DFT results

Calculations on Cs4CdCl6 [R-3c, No. 167] with r2SCAN+rVV10 yield a computed band gap of 4.7 eV.
Calculations on the Ti self-interstitial in cubic SrTiO3 with r2SCAN with HSE06 band edges (remark: further charges may be stable; The perfect crystal gains by a distortion that a defect or a carrier set off in the larger supercell, so it is probably unstable at 0 K, and these numbers are for the undistorted form) yield a unpaired electrons (charge +4) of 0.00 and a unpaired electrons (charge +3) of 1.
Calculations on C on Ga's site next to F on N's site in wurtzite GaN [P63mc] with r²SCAN yield a transition level above valence band (+3/+2) of 1.52 eV and a transition level above valence band (+2/0) of 2.29 eV.
Calculations on BiCoO3 [Pnma, No. 62] with r2SCAN+U yield a bulk modulus of 164 GPa.
With r2SCAN+U, we obtain for NiGeO3 [R-3, No. 148] (T/K = 600) a lattice thermal conductivity within one 100 nm grain (a) of 6.0 W/(m K), a lattice thermal conductivity within one 100 nm grain (b) of 6.0 W/(m K) and a lattice thermal conductivity within one 100 nm grain (c) of 5.1 W/(m K).
With r²SCAN, we obtain for La3RhZn [Fmmm, No. 69] a states at the Fermi level of 0.78 per eV per atom.
With GGA-PBEsol, we obtain for a neutral Ni antisite on the Mg site in Mg6NiO8 [Fm-3m, No. 225] (30-atom supercell, elemental reference states) a formation energy of 4.3 eV.
With r2SCAN+rVV10, we obtain for CsLaTe2 [R-3m, No. 166] a shear modulus of 15 GPa and a Young's modulus of 39 GPa.